Calculations on InHg$_6$AgSi$_4$O$_4$F$_{24}$ in P1 with r²SCAN yield a cell volume of 486.8 Å³ and a number of atoms in the cell of 40.
Calculations on Sb$_3$TeS$_6$ in P2$_1$/m with r2SCAN+rVV10 yield a cell volume (20 atoms) of 531.0 Å³.
With r²SCAN, we obtain for Zn$_3$Ag$_4$Sr$_2$ in Fmmm a cell volume (Z = 4) of 759.6 Å³ and a volume per atom of 21.10 Å³.
With r²SCAN, we obtain for Ga$_3$InY$_4$ in Pmm2 a cell volume (8 atoms) of 200.0 Å³.